Computed values

ZnPbCdMgSe$_{4}$ (space group I-4, No. 82) | rSCAN (remark: doubtful: it includes the strain energy of another functional's geometry) | formation energy referenced to the I-42m phases of Mg$_{2}$PbZnSe$_{4}$ and Cd$_{2}$PbZnSe$_{4}$: 0.304 meV/atom